Crystal	Symmetry	System	Theory	Remark	Result
Hf2Zr2TiCrN6	C2	-	PBEsol	not the ground state	E_mix (ref. HfZrTiN3 and HfZrCrN3, both Imm2) 23.39 meV/atom; Poisson's ratio (Voigt–Reuss–Hill average) 0.258; polycrystalline longitudinal sound velocity 7.150 km/s; transverse elastic wave velocity in the polycrystal 4.081 km/s; ΘD (elastic) 610.5 K
HfSiAs	P4/nmm	-	r²SCAN	-	formation energy from the elements -0.75 eV atom⁻¹
AgTaWO6	R3	holes	r2SCAN + SOC	-	peak τ-scaled power factor σS²/τ at room temperature 27 ×10¹⁰ W/(m K² s); peak τ-scaled power factor σS²/τ at 600 K 30 ×10¹⁰ W/(m K² s); peak τ-scaled power factor σS²/τ at 900 K 28 ×10¹⁰ W/(m K² s)
Ni3Ir	C2/m	-	r²SCAN	-	unscreened intraband plasma energy 5.46 eV; minimum unscreened ħω_p over polarizations 3.82 eV; LSPR quality factor −ε′/ε″ (λ = 633 nm) 0.55; opaque-surface solar absorptance α_sol 27 %; visible transmittance T_vis at a film thickness of 10 nm 15 %; ⟨ε2^inter⟩ (800–2500 nm) 70